Calculated properties

formula & symmetry & functional & result \\
\hline
Zr4Si3Ge & P2/m & PBEsol & cell volume V (8 atoms) 144.3 Å³ \\
trigonal SrZn2N2 & P-3m1 & r2SCAN & unit cell volume 67.10 Å³; number of atoms in the cell 5 \\
hexagonal LaRh6Sn4 & P-6m2 & r2SCAN & cell volume V 202.9 Å³; number of formula units Z 1 \\
Tl3Ga3S3Te2Se & P31m & HSE06+D3(BJ) & cell volume 316.2 Å³; number of formula units Z 1 \\
hexagonal tungsten mononitride & P63/mmc & PBE & cell volume 41.20 Å³; number of formula units Z 2 \\
tetragonal HgSb2 & I4122 & r²SCAN+D4 & conventional cell volume (Z = 4) 382.0 Å³ \\
rhombohedral Sc10GaO9 & R-3m & PBE & unit cell volume (hexagonal axes) 721.2 Å³; number of atoms in the cell 60; volume per atom 12.02 Å³ \\
orthorhombic PtCuAl & Fmmm & PBE & cell volume V 386.0 Å³; number of formula units Z 8 \\
AcGeBi & Cmcm & r²SCAN+rVV10 & conventional cell volume (12 atoms) 368.0 Å³; volume per atom 30.67 Å³ \\
Cs3CuCoO5 & P1 & r2SCAN & unit cell volume (Z = 2) 447.8 Å³; volume per atom 22.39 Å³ \\
C40 chromium disilicide & P6222 & PBEsol & volume of the conventional unit cell 104.3 Å³; number of atoms in the cell 9 \\
trigonal BiSnTe & P-3m1 & r²SCAN+rVV10 & cell volume V (12 atoms) 387.8 Å³ \\